Computed values

[DFT-r2SCAN] MgRuGe in P4/nmm: imaginary part of the dielectric constant due to interband transitions at 3 eV = 9.6, imaginary part of the dielectric constant due to interband transitions at 5 eV = 9.2
[DFT-r2SCAN] In₄Sn₄Bi in I4/mmm, No. 139: imaginary part of the dielectric constant due to interband transitions at 3 eV = 7.7, imaginary part of the dielectric constant due to interband transitions at 5 eV = 1.5
[DFT-r2SCAN] ZrRu₃Al₂ in P4/mmm, No. 123: imaginary part of the dielectric constant due to interband transitions at 3 eV = 18, imaginary part of the dielectric constant due to interband transitions at 5 eV = 10
[DFT-r2SCAN] CaY₂Pd₉ in P4/mmm, No. 123: imaginary part of the dielectric constant due to interband transitions at 0.5 eV = 17, imaginary part of the dielectric constant due to interband transitions at 0.75 eV = 5.3, imaginary part of the dielectric constant due to interband transitions at 1 eV = 5.9, imaginary part of the dielectric constant due to interband transitions at 1.25 eV = 17, imaginary part of the dielectric constant due to interband transitions at 1.5 eV = 16, imaginary part of the dielectric constant due to interband transitions at 2 eV = 13
[DFT-r2SCAN] Hf₃Ti₂Al₄ in C2/m, No. 12: imaginary part of the dielectric constant due to interband transitions at 3 eV = 17, imaginary part of the dielectric constant due to interband transitions at 5 eV = 8.7
[DFT-r2SCAN] Au₄Al in P2₁3, No. 198: imaginary part of the dielectric constant due to interband transitions at 0.5 eV = 126, imaginary part of the dielectric constant due to interband transitions at 0.75 eV = 71, imaginary part of the dielectric constant due to interband transitions at 1 eV = 62, imaginary part of the dielectric constant due to interband transitions at 1.25 eV = 46, imaginary part of the dielectric constant due to interband transitions at 1.5 eV = 38, imaginary part of the dielectric constant due to interband transitions at 2 eV = 22
[DFT-r2SCAN] Au₃In₂Bi in Cmcm, No. 63: imaginary part of the dielectric constant due to interband transitions at 0.5 eV = 97, imaginary part of the dielectric constant due to interband transitions at 0.75 eV = 81, imaginary part of the dielectric constant due to interband transitions at 1 eV = 53, imaginary part of the dielectric constant due to interband transitions at 1.25 eV = 48, imaginary part of the dielectric constant due to interband transitions at 1.5 eV = 37, imaginary part of the dielectric constant due to interband transitions at 2 eV = 19
[DFT-r2SCAN] YPtZn₂Ga in Imm2, No. 44: imaginary part of the dielectric constant due to interband transitions at 3 eV = 13, imaginary part of the dielectric constant due to interband transitions at 5 eV = 6.9
[DFT-r2SCAN] La₂Ru₁₂Si₇ in P6̄, No. 174: imaginary part of the dielectric constant due to interband transitions at 0.5 eV = 95, imaginary part of the dielectric constant due to interband transitions at 0.75 eV = 56, imaginary part of the dielectric constant due to interband transitions at 1 eV = 41, imaginary part of the dielectric constant due to interband transitions at 1.25 eV = 35, imaginary part of the dielectric constant due to interband transitions at 1.5 eV = 25, imaginary part of the dielectric constant due to interband transitions at 2 eV = 25
[DFT-r2SCAN] DyRh₄B₄ in P4₂/nmc, No. 137: imaginary part of the dielectric constant due to interband transitions at 0.5 eV = 50, imaginary part of the dielectric constant due to interband transitions at 0.75 eV = 40, imaginary part of the dielectric constant due to interband transitions at 1 eV = 25, imaginary part of the dielectric constant due to interband transitions at 1.25 eV = 27, imaginary part of the dielectric constant due to interband transitions at 1.5 eV = 27, imaginary part of the dielectric constant due to interband transitions at 2 eV = 19
[DFT-r2SCAN] Rh₆BSb₂ in C2/m, No. 12: imaginary part of the dielectric constant due to interband transitions at 3 eV = 16, imaginary part of the dielectric constant due to interband transitions at 5 eV = 9.3
[DFT-r2SCAN] ScRhCuZn in F4̄3m, No. 216: imaginary part of the dielectric constant due to interband transitions at 0.5 eV = 101, imaginary part of the dielectric constant due to interband transitions at 0.75 eV = 57, imaginary part of the dielectric constant due to interband transitions at 1 eV = 14, imaginary part of the dielectric constant due to interband transitions at 1.25 eV = 14, imaginary part of the dielectric constant due to interband transitions at 1.5 eV = 9.2, imaginary part of the dielectric constant due to interband transitions at 2 eV = 9.9
[DFT-r2SCAN] Ca₄ScIn₅ in P4/mmm, No. 123: imaginary part of the dielectric constant due to interband transitions at 3 eV = 9.7, imaginary part of the dielectric constant due to interband transitions at 5 eV = 5.4
[DFT-r2SCAN] Zr2TiRh2In3 in Amm2: imaginary part of the dielectric constant due to interband transitions at 3 eV = 15, imaginary part of the dielectric constant due to interband transitions at 5 eV = 11
[DFT-r2SCAN] CaPd₅Au₂ in I4/mmm, No. 139: imaginary part of the dielectric constant due to interband transitions at 3 eV = 9.5, imaginary part of the dielectric constant due to interband transitions at 5 eV = 5.0
[DFT-r2SCAN] Mg₆CdIn in P6̄m2, No. 187: imaginary part of the dielectric constant due to interband transitions at 3 eV = 4.8, imaginary part of the dielectric constant due to interband transitions at 5 eV = 0.80
[DFT-r2SCAN] La10Ge4N3 in I4/mmm: imaginary part of the dielectric constant due to interband transitions at 3 eV = 13, imaginary part of the dielectric constant due to interband transitions at 5 eV = 7.8
[DFT-r2SCAN] La₂Pt₄GaAs₃ in P4̄m2, No. 115: imaginary part of the dielectric constant due to interband transitions at 3 eV = 11, imaginary part of the dielectric constant due to interband transitions at 5 eV = 8.4
[DFT-r2SCAN] CaZr₄S₈ in C2/m, No. 12: imaginary part of the dielectric constant due to interband transitions at 3 eV = 5.1, imaginary part of the dielectric constant due to interband transitions at 5 eV = 4.6
[DFT-r2SCAN] ZrTiSe in P4/nmm, No. 129: imaginary part of the dielectric constant due to interband transitions at 3 eV = 12, imaginary part of the dielectric constant due to interband transitions at 5 eV = 8.6
[DFT-r2SCAN] Zr₂Al₃ in P4/m, No. 83: imaginary part of the dielectric constant due to interband transitions at 3 eV = 17, imaginary part of the dielectric constant due to interband transitions at 5 eV = 10
[DFT-r2SCAN] CeCrOS₂ in C2/m, No. 12: imaginary part of the dielectric constant due to interband transitions at 0.5 eV = 3.9, imaginary part of the dielectric constant due to interband transitions at 0.75 eV = 2.7, imaginary part of the dielectric constant due to interband transitions at 1 eV = 1.8, imaginary part of the dielectric constant due to interband transitions at 1.25 eV = 0.63, imaginary part of the dielectric constant due to interband transitions at 1.5 eV = 1.6, imaginary part of the dielectric constant due to interband transitions at 2 eV = 4.7
[DFT-r2SCAN] MgIrGa in P-6m2: imaginary part of the dielectric constant due to interband transitions at 3 eV = 15, imaginary part of the dielectric constant due to interband transitions at 5 eV = 8.0
[DFT-r2SCAN] Hf₂TiNi₂Pd₂P₄ in Pm, No. 6: imaginary part of the dielectric constant due to interband transitions at 3 eV = 13, imaginary part of the dielectric constant due to interband transitions at 5 eV = 8.7